Simulation summary

FrYTe₂ (No. 166) / r2SCAN+rVV10 / electron density-of-states effective mass: 1.2 m_0 / CB effective density of states at 300 K: 3.3e+19 per cm³ / splitting between the lowest and second-lowest conduction bands: 1.74 eV / effective mass (holes): 0.57 m_0 / hole DOS effective mass: 1.2 m_0 / effective density of states in the valence band at 300 K: 3.4e+19 per cm³
AlPSe₄ (No. 15) / r2SCAN+rVV10 and r2SCAN / electron Fröhlich coupling constant: 0.571 / conduction-band polaron binding energy: 26 meV / electron polaron effective mass: 0.86 m_0 / hole Fröhlich parameter αh: 0.830 / binding energy of the hole polaron: 37 meV / effective mass of the hole polaron: 2.1 m_0
VPd₄Ag (No. 47) / DFT (r2SCAN) / d ln M/d ln V: 2.12 / hydrostatic bulk modulus: 163 GPa
Ir2OS3 (R3m) / r2SCAN+rVV10 / volume: 15.8 A^3/atom
TaWSi₄ (No. 129) / vdW-DF-cx (remark: doubtful: it includes the strain energy of another functional's geometry) / heat of formation: -0.42 eV/atom
(11-20) InAl₂NAs₂ surface (No. 156), 5.8 Å film / TASK / conduction band minimum below the vacuum level: 3.83 eV
Na₃AuTe₂ (No. 167) / r2SCAN+rVV10 / sodium electric field gradient (Vzz): 0.59 ×10²¹ V/m² / ηQ(Na): 0.36 / size of the Na NMR quadrupolar coupling CQ: 1.49 MHz / highest-frequency Na NQR line: 0.761 MHz / tellurium electric field gradient (Vzz): 33.0 ×10²¹ V/m² / ηQ(Te): 0.00
Zn₃PI₃ (No. 6), -1.2% uniaxial strain along [100] / DFT-PBEsol (remark: without LO-TO splitting) / highest phonon wavenumber at q = 0 (without LO–TO splitting): 384 1/cm